r2SCAN predicts that BeCd₃Te₄ (Pmm2) has a unit-cell volume of 253.5 Å³ and a number of formula units Z of 1. HSE06 gives ordered BaSe₀.₈Te₀.₂ (I4/m) a unit cell volume of 757.8 Å³ and a number of atoms in the cell of 20. r2SCAN gives orthorhombic CaBr₂ a unit cell volume (6 atoms) of 198.4 Å³. PET-OMAD-S+D3(BJ) (machine-learned potential) gives YSI (R3̄m) a cell volume (hexagonal axes, 18 atoms) of 515.8 Å³. PBEsol predicts that BiScAl₂O₆ (R3) has a unit cell volume (hexagonal axes, Z = 3) of 313.3 Å³. r2SCAN gives HgCu (R-3m) a unit cell volume (hexagonal axes) of 96.86 Å³, a number of atoms in the cell of 6 and a volume per atom of 16.14 Å³. PBEsol gives Li₃NbTe₃S (R3m) a volume of the unit cell (hexagonal axes) of 770.4 Å³ and a number of formula units Z of 3. r2SCAN predicts that LaMnTi₂O₆ (Pmn2₁) has a cell volume of 228.0 Å³, a number of atoms in the cell of 20 and a volume per atom of 11.40 Å³. PBEsol predicts that TiTa2N3 (I4/mmm) has a volume of the conventional unit cell (12 atoms) of 121.8 Å³. PBEsol predicts that Ba₂PbSnO₆ (P4/mmm) has a cell volume of 149.7 Å³ and a number of formula units Z of 1. vdW-DF-cx predicts that cubic perovskite PbGeO₃ has a unit-cell volume of 58.70 Å³ and a number of atoms in the cell of 5. r2SCAN+rVV10 predicts that alpha-Na₃SbS₄ has a cell volume (16 atoms) of 363.2 Å³ and a volume per atom of 22.70 Å³. r2SCAN predicts that CaPtWO₆ (P312) has a volume of the unit cell of 116.9 Å³ and a number of atoms in the cell of 9. r2SCAN predicts that Cu₃AsSe₃S (Cm) has a unit cell volume of 328.2 Å³ and a number of formula units Z of 2. r2SCAN+rVV10 predicts that Mg₂Hg₇Se₂S₇ (Imm2) has a unit cell volume (Z = 2) of 919.8 Å³. r2SCAN+D3(BJ)-ATM gives orthorhombic SrCuO₂ a volume of the conventional unit cell (16 atoms) of 225.5 Å³. PBEsol predicts that YAgS₂ (P2/m) has a volume of the unit cell of 178.4 Å³ and a number of atoms in the cell of 8. vdW-DF2 gives VRh (Cmmm) a unit-cell volume of 116.7 Å³ and a number of atoms in the cell of 8. r2SCAN predicts that MgZr₄O₉ (C2/m) has a volume of the unit cell of 660.8 Å³ and a number of formula units Z of 4. r2SCAN predicts that RuSiP (P2₁/c) has a volume of the conventional unit cell (Z = 4) of 178.6 Å³ and a volume per atom of 14.88 Å³. GFN1-xTB (tight binding) predicts that CoSi (P6₃/mmc) has a conventional cell volume (4 atoms) of 51.66 Å³. PBEsol predicts that Ga₃AlN₃P (Ima2) has a cell volume V of 422.1 Å³, a number of atoms in the cell of 32 and a volume per atom of 13.19 Å³. r2SCAN gives CuAgCr₂Ti₂S₈ (Imm2) a unit cell volume (Z = 2) of 513.8 Å³ and a volume per atom of 18.35 Å³. PET-MAD-S 1.6 (machine-learned potential) predicts that AlGaZnO4 (R3m) has a cell volume V (hexagonal axes) of 216.0 Å³, a number of atoms in the cell of 21 and a volume per atom of 10.29 Å³.